Simulation summary

DFT (r2SCAN) run on PbSSeSn (P4/mmm, tetragonal) finished: conventional cell volume (4 atoms) = 108.5 Å³
MS-B86bl run on Cu3Ni (Pmmm, orthorhombic) finished: volume of the conventional unit cell = 44.53 Å³, number of atoms in the cell = 4, volume per atom = 11.13 Å³
GFN1-xTB (tight binding) run on Al4P3Sb (Amm2, orthorhombic) finished: cell volume = 353.2 Å³, number of formula units Z = 2
DFT (PBE) run on CNb2 (P-3m1, trigonal) finished: volume of the conventional unit cell = 42.93 Å³, number of atoms in the cell = 3